DFT (PBEsol) predicts that In2BP2As in P3m1 has a volume of the conventional unit cell of 128.7 Å³ and a number of atoms in the cell of 6.
r2SCAN+rVV10 gives rhombohedral MgHfS3 (magnesium hafnium sulfide) in R-3, #148 a volume of the conventional unit cell (hexagonal axes, Z = 6) of 618.3 Å³ and a volume per atom of 20.61 Å³.
DFT (r2SCAN) gives KTlGeO4 in P21/m a volume of the conventional unit cell of 228.3 Å³ and a number of formula units Z of 2.
RPBE predicts that monoclinic NiP2 in C2/c, #15 has a volume of the conventional unit cell of 183.7 Å³, a number of atoms in the cell of 12 and a volume per atom of 15.31 Å³.
optB88-vdW gives Zr2Al3 in P4/m a volume of the conventional unit cell (10 atoms) of 187.0 Å³ and a volume per atom of 18.70 Å³.
DFT (r2SCAN) predicts that cubic Li-Mg-Au-Sn compound LiMgAuSn in F-43m, #216 has a volume of the conventional unit cell (16 atoms) of 290.9 Å³ and a volume per atom of 18.18 Å³.
DFT (PBEsol) predicts that sudburyite (PdSb) in P63/mmc, #194 has a volume of the conventional unit cell (Z = 2) of 80.63 Å³.
DFT (PBEsol) gives monoclinic Cd2Mg8S8TeSe in Pm, #6 a volume of the conventional unit cell of 485.5 Å³ and a number of atoms in the cell of 20.